| Compound | Symmetry | System | Method | Result | experiment |
|---|---|---|---|---|---|
| Ag1 Cs2 S4 Ta1 | No. 70 | - | DFT (PBE) | calculated density 4.10 g/cm³; cohesive energy of the solid 4.15 eV atom⁻¹ | - |
| Rb2VBr6 | I4/mmm | - | r²SCAN+U+rVV10 | computed minimum vertical gap between the valence and conduction bands 0.64 eV | - |
| Cs2 P2 Si1 | No. 72 | - | DFT (PBE) | computed minimum vertical gap between the valence and conduction bands 1.79 eV | - |
| silver gallium telluride (AgGaTe<sub>2</sub>) | No. 122 | - | DFT (r2SCAN) | calculated density 5.85 g/cm³; energy above the lowest-energy combination of other phases -40 meV atom⁻¹; cohesive energy of the solid 2.90 eV atom⁻¹ | density 6.05 g/cm³ (chalcopyrite, X-ray), cohesive energy 2.81 eV per atom (mass spectrometry) |
| rock-salt BaSe | Fm-3m | -0.75% biaxial strain in the (001) plane | DFT (PBEsol) | longitudinal sound velocity v<sub>l</sub> (polycrystalline) 3.791 km/s; aggregate shear-wave velocity V<sub>S</sub> 2.140 km/s; Debye temperature (elastic) 217.1 K | - |
| LiBiSe2 | Fd-3m | - | DFT (r2SCAN) | heat of formation -0.82 eV atom⁻¹ | - |
| Li5 Mn4 O10 | No. 1 | - | r²SCAN+U | calculated density 4.11 g/cm³; energy above the lowest-energy combination of other phases 47 meV atom⁻¹ | - |
| O26 Sr12 | No. 2 | - | DFT (r2SCAN) | heat of formation -1.96 eV atom⁻¹ | - |
| Ba1 Bi2 O6 Sr1 | No. 146 | - | DFT (r2SCAN) | calculated density 7.57 g/cm³; energy above the lowest-energy combination of other phases 20 meV atom⁻¹; cohesive energy of the solid 4.52 eV atom⁻¹ | - |
| XeF2 | I4/mmm | - | r²SCAN+D4 | heat of formation -0.65 eV atom⁻¹ | formation enthalpy -162.8 kJ/mol (solid, 298.15 K) |
| As1 Rh1 Zr4 | No. 97 | - | linear response in PBEsol | electron-phonon coupling strength 0.53 | - |
| Al1 B1 Re2 | No. 63 | - | DFT (r2SCAN) | heat of formation -0.29 eV atom⁻¹ | - |